Task: estimate the PBEsol result for Cd2MgBeTe4 (P-42m, No. 111) ((001) biaxial strain, ε = +1.6%).
Answer: lowest optical phonon at the zone centre (negative if imaginary) 37.51 cm⁻¹, mean electronic relative permittivity 7.727 and long-wavelength refractive index (mean over directions) 2.780

Q: What does SevenNet-0 (machine-learned potential) give for L12 InNi3?
A: The lowest optical phonon at the zone centre (negative if imaginary) is 109.4 cm⁻¹.

Task: estimate the SevenNet-0+D3(BJ) (machine-learned potential) result for Ga3In3SSe5 (Cm, No. 8) ((001) biaxial strain, ε = +1%).
Answer: lowest optical phonon at the zone centre (negative if imaginary) 34.38 cm⁻¹

Task: estimate the PET-OMAD-S (machine-learned potential) result for InSr2Si (Amm2, No. 38).
Answer: lowest optical phonon at the zone centre (negative if imaginary) 82.07 cm⁻¹

Q: What does r2SCAN give for L12 Ni3Mn (Pm-3m, No. 221) (uniaxial strain ε = -2% along [110])?
A: The lowest optical phonon at the zone centre (negative if imaginary) is 214.9 cm⁻¹.

Task: estimate the HSE12s result for NiCuSn4 (P4/mmm).
Answer: lowest optical phonon at the zone centre (negative if imaginary) 63.66 cm⁻¹

Q: What does HSE06 give for Al5Ga2As2Sb5 (R3m, No. 160) (uniaxial strain ε = -1.2% along [0001])?
A: The lowest optical phonon at the zone centre (negative if imaginary) is 31.56 cm⁻¹.

Q: What does r2SCAN give for Ca2Pt5AuAl4 (Cmmm) (-0.75% uniaxial strain along [001])?
A: The lowest optical phonon at the zone centre (negative if imaginary) is 31.54 cm⁻¹.

Q: What does AM05 give for InPt2Zn (Pmm2, No. 25) ((010) biaxial strain, ε = +1%)?
A: The lowest optical phonon at the zone centre (negative if imaginary) is 48.17 cm⁻¹.

Task: estimate the PET-OMat-S (machine-learned potential) result for InAl2NP2 (P3m1).
Answer: lowest optical phonon at the zone centre (negative if imaginary) 72.10 cm⁻¹

Q: What does HSE06 give for hexagonal perovskite Ta4Ba5O15 (uniaxial strain ε = -0.8% along [1-100])?
A: The lowest optical phonon at the zone centre (negative if imaginary) is 60.88 cm⁻¹.

Task: estimate the PET-OMat-S (machine-learned potential) result for Cu2AgTa (P4/mmm, No. 123).
Answer: lowest optical phonon at the zone centre (negative if imaginary) 85.51 cm⁻¹

Task: estimate the r²SCAN+D3(BJ) result for Sn2ZrS2Se4 (P3m1, No. 156).
Answer: lowest optical phonon at the zone centre (negative if imaginary) 20.13 cm⁻¹

Q: What does CHGNet 0.3.0 (machine-learned potential) give for PdMoNb (P4/nmm, No. 129)?
A: The lowest optical phonon at the zone centre (negative if imaginary) is 53.60 cm⁻¹.

Q: What does HISS give for ordered FrCs1.5Na0.5H3 (Cm, No. 8)?
A: The lowest optical phonon at the zone centre (negative if imaginary) is -123.6 cm⁻¹.

Q: What does r2SCAN give for SnZnCdSe4 (I-4, No. 82)?
A: The lowest optical phonon at the zone centre (negative if imaginary) is 58.75 cm⁻¹.